[HSE06] RbYSe2O6 (space group Pnma): theoretical energy gap = 5.62 eV
[r²SCAN+rVV10] InScMgTe3 (space group Cmcm): barycentre of the filled part of the Te 5s band referenced to the valence band edge Ev = -10.90 eV, n(Te 5p) per atom summed over filled states = 4.8, barycentre of the filled part of the Te 5p band referenced to the valence band edge Ev = -2.41 eV
[r2SCAN] AlGaTi4O2 (space group P-6m2): C11 = 291 GPa, C12 = 82.8 GPa, C13 = 120 GPa, C33 = 295 GPa, C44 = 112 GPa
[PBEsol] SnY2CaC (space group P4/mmm) (remark: without LO-TO splitting): highest-frequency Γ mode without LO–TO splitting = 431 cm-1
[r2SCAN] zinc germanium phosphide (space group P-4m2), T = 600 K: lattice heat conductivity = 23 W m⁻¹ K⁻¹, phonon thermal conductivity of the isotopically pure crystal = 24 W m⁻¹ K⁻¹, lattice thermal conductivity at a grain size of 100 nm = 9.9 W m⁻¹ K⁻¹, thermal diffusivity of the lattice = 11 mm²/s, volumetric heat capacity at constant volume = 2.02 MJ/(m³ K), anharmonic linewidth/frequency (heat-capacity-weighted, %) = 1.4
[r²SCAN+rVV10] amorphous Si88Zr12 oxynitride with 83% N (remark: a learned potential made the glass): density ρ = 3.32 g/cc
[r2SCAN] In2Hg5S8 (space group C2): shear modulus = 15 GPa, elastic modulus (E) = 39 GPa
[r²SCAN with HSE06 band edges] SrSn(PO4)2 (space group C2/c), Cl on O's site, site 8f at 0.05 0.28 0.1, in the growth that favours it most: formation energy E_f of the defect with charge +1 for a Fermi level at the top of the valence band = -1.98 eV, formation energy E_f of the defect with charge 0 for a Fermi level at the top of the valence band = 2.61 eV, formation energy E_f of the defect with charge -1 for a Fermi level at the top of the valence band = 6.69 eV